Simulation summary

When gallium vanadate in Fd-3m, cubic is calculated with PET-MAD-S 1.6 (machine-learned potential), the volume of the conventional unit cell (Z = 8) is 549.3 Å³.

When F4 Ge3 P4 Zn3 in Imm2, orthorhombic is calculated with DFT-PBE, the volume of the conventional unit cell (28 atoms) is 537.5 Å³.

When rutile chromium dioxide is calculated with vdW-DF-cx, the volume of the conventional unit cell (6 atoms) is 56.18 Å³.

When barium gallate in I41/a, tetragonal is calculated with SevenNet-l3i5 (machine-learned potential), the volume of the conventional unit cell (28 atoms) is 409.5 Å³ and the volume per atom is 14.62 Å³.

When Cl6 Mn1 Pd1 in R-3, rhombohedral is calculated with r²SCAN+U, the volume of the conventional unit cell (hexagonal axes) is 531.4 Å³ and the number of formula units Z is 3.

When osmium digermanide in C2/m, monoclinic is calculated with rev-vdW-DF2, the volume of the conventional unit cell (Z = 4) is 190.7 Å³.

When Ba2AgCd4Al3 in P-4m2 is calculated with DFT-PBEsol, the volume of the conventional unit cell is 251.0 Å³, the number of formula units Z is 1 and the volume per atom is 25.10 Å³.

We ran DFT-r2SCAN on Al1 Ir2 Ta1 Y1 in I-4m2, tetragonal and found that its volume of the conventional unit cell is 190.5 Å³ and its number of formula units Z is 2.

When Cd1 Si3 Sr1 in I4mm, tetragonal is calculated with DFT-PBE, the volume of the conventional unit cell (10 atoms) is 216.1 Å³ and the volume per atom is 21.61 Å³.

When Ge1 Sc4 Se3 in P2/c, monoclinic is calculated with DFT-r2SCAN, the volume of the conventional unit cell is 331.4 Å³ and the number of formula units Z is 2.

We ran DFT-PBEsol on Ga2 N8 Sc3 Y3 in R3m, rhombohedral and found that its volume of the conventional unit cell (hexagonal axes, 48 atoms) is 569.4 Å³.

We ran MACE-MPA-0 (machine-learned potential) on Al1 As6 Ga2 In3 in Cm, monoclinic and found that its volume of the conventional unit cell (Z = 2) is 638.6 Å³ and its volume per atom is 26.61 Å³.

We ran DFT-PBEsol on Mn2 Re1 Ta4 W1 in Pmm2, orthorhombic and found that its volume of the conventional unit cell is 121.0 Å³ and its number of formula units Z is 1.

When O5 Ta1 W1 in Amm2, orthorhombic is calculated with PET-OMat-S (machine-learned potential), the volume of the conventional unit cell (Z = 2) is 199.0 Å³.

We ran r²SCAN+rVV10 on Ba2 O6 U1 Zn1 in Fm-3m, cubic and found that its volume of the conventional unit cell (40 atoms) is 585.1 Å³.

When Li7 Sb1 in P-6m2, hexagonal is calculated with DFT-PBEsol, the volume of the conventional unit cell is 147.9 Å³ and the number of formula units Z is 1.

We ran r²SCAN+rVV10 on La4 Ni1 Sb5 in P21/c, monoclinic and found that its volume of the conventional unit cell (Z = 8) is 2450 Å³.

We ran DFT-r2SCAN on As2 Ga4 N1 P1 in I-4, tetragonal and found that its volume of the conventional unit cell is 298.7 Å³ and its number of formula units Z is 2.

When zircon-type lutetium orthovanadate in I41/amd, tetragonal is calculated with PET-OMAD-S (machine-learned potential), the volume of the conventional unit cell (Z = 4) is 309.2 Å³.

We ran DFT-r2SCAN on Gd3TlC in Pm-3m and found that its volume of the conventional unit cell (5 atoms) is 123.0 Å³.

When Ge2 Si1 in Fddd, orthorhombic is calculated with DFT-PBEsol, the volume of the conventional unit cell (Z = 8) is 417.1 Å³.

When N2 Ti3 in Fddd, orthorhombic is calculated with DFT-r2SCAN, the volume of the conventional unit cell is 901.6 Å³, the number of atoms in the cell is 80 and the volume per atom is 11.27 Å³.

We ran DFT-r2SCAN on Mn1 Ni1 Sb4 in P2/m, monoclinic and found that its volume of the conventional unit cell is 135.8 Å³ and its number of atoms in the cell is 6.

We ran r²SCAN+U+rVV10 on LiFeW3Cl12 in P2 and found that its volume of the conventional unit cell (17 atoms) is 390.0 Å³.

We ran DFT-r2SCAN on Al7 Nb1 in Fm-3m, cubic and found that its volume of the conventional unit cell is 512.4 Å³ and its number of formula units Z is 4.

When Ga1 Ge1 K1 in P63/mmc, hexagonal is calculated with PET-MAD-S 1.6+D3(BJ) (machine-learned potential), the volume of the conventional unit cell (6 atoms) is 162.2 Å³ and the volume per atom is 27.04 Å³.

When O6 Pb1 Sn1 Sr2 in P4/mmm, tetragonal is calculated with DFT-PBEsol, the volume of the conventional unit cell (Z = 1) is 142.7 Å³.

When nickel orthotellurate in R3, rhombohedral is calculated with LAK, the volume of the conventional unit cell (hexagonal axes) is 319.8 Å³ and the number of formula units Z is 3.

When SrMg2InGe in I4mm is calculated with PET-OMat-S (machine-learned potential), the volume of the conventional unit cell (10 atoms) is 261.1 Å³.

We ran PBE+U on Sr2MnOsO6 in I4/m and found that its volume of the conventional unit cell is 262.0 Å³ and its number of formula units Z is 2.

We ran DFT-PBEsol on Ba1 Ga1 Zn3 in I4mm, tetragonal and found that its volume of the conventional unit cell is 211.3 Å³, its number of formula units Z is 2 and its volume per atom is 21.13 Å³.

When Au1 La2 Pt4 Si3 in P-4m2, tetragonal is calculated with DFT-r2SCAN, the volume of the conventional unit cell is 190.8 Å³, the number of formula units Z is 1 and the volume per atom is 19.08 Å³.